KLiICl in P3m1 by r²SCAN+rVV10 → distance to the next valence band 0.00 eV
HgO2Rb2 in I4/mmm, tetragonal by r2SCAN meta-GGA → electronic permittivity 2.95, ionic permittivity 3.35, refractive index 1.72, birefringence 0.215, reflectance below the gap 0.070, electronic polarisability 11.5 Å³ per formula unit
F7Tl3Zn2 in I4/mmm, tetragonal by r2SCAN meta-GGA → energy above hull 0.0 meV/atom, cohesive energy 3.55 eV/atom, density 7.76 g/cm³, formation energy with spin-orbit coupling -2.225 eV/atom
GeSi5Sn2 in P3m1, trigonal, (0001)-plane biaxial strain: -1.6% by DFT (PBEsol) → lowest optical phonon at the zone centre (negative if imaginary) 43.77 cm⁻¹
O6SnV2 in P-31m, trigonal by r2SCAN meta-GGA → bulk modulus 225 GPa
BaPtWO6 in P312 by r2SCAN meta-GGA → lowest optical phonon at the zone centre (negative if imaginary) 81.52 cm⁻¹, mean electronic relative permittivity 4.716, long-wavelength refractive index (mean over directions) 2.172, birefringence (extraordinary less ordinary index) -0.512
TaCd8GaSn4Ge2P16 in I-4, no spin by r²SCANh → calculated band gap 1.43 eV
Bi2InMnO6 in P1, triclinic by r²SCAN+U → field gradient Vzz (Mn) -1.83 ×10²¹ V/m², field gradient's asymmetry (Mn) 0.29, quadrupole coupling size (Mn) 14.6 MHz, highest NQR line (Mn) 4.30 MHz, field gradient Vzz (In) -5.72 ×10²¹ V/m², field gradient's asymmetry (In) 0.62
C13H12N2O4S2 in P-1, triclinic by r²SCAN+rVV10 → energy above hull 317 meV/atom, cohesive energy 4.86 eV/atom, density 1.54 g/cm³
Sr2O(CN2) in R-3m, electrons by HSE06 + SOC → Seebeck coefficient at 300 K (doping 1e+18 per cm³) -585 μV/K, Seebeck coefficient at 300 K (doping 1e+19 per cm³) -388 μV/K, Seebeck coefficient at 300 K (doping 1e+20 per cm³) -200 μV/K, Seebeck coefficient at 300 K (doping 1e+21 per cm³) -66 μV/K
Ge3SnTe4 in I-42m, tetragonal by DFT-LDA (remark: without LO-TO splitting) → top optical phonon 151 cm-1
CaFeRuAs2 in I-4m2 by r2SCAN meta-GGA (remark: metallic, and in good metals electrons carry most of the heat) → bulk over shear modulus 3.73, longitudinal sound speed 4.17 km/s, transverse sound speed 1.85 km/s, mean sound speed 2.09 km/s, Debye temperature 235 K, minimum lattice thermal conductivity 0.63 W/(m K)
Nb5Ga2As in I4/mcm by r2SCAN meta-GGA → volume 16.8 Å³/atom
Zr8Co2IrCu in C222 by r2SCAN meta-GGA → states at Fermi level with spin-orbit coupling 1.02 per eV per atom, cohesive energy with spin-orbit coupling 5.64 eV/atom
Al5CaPt in P4/mmm, tetragonal by r2SCAN meta-GGA → permittivity at 633 nm (ε1) -4.4, permittivity at 633 nm (ε2) 28
CuAu-type IrNb, uniaxial ε_[100] = -1.5%, ε⊥ = 0 by r2SCAN meta-GGA → density of states within about 0.2 eV of the Fermi level 0.767 states/eV per atom, mean Fermi velocity 6.523 10⁵ m/s, energy relative to the unstrained cell 5.561 meV/atom, uniaxial stress, positive in tension -7.498 GPa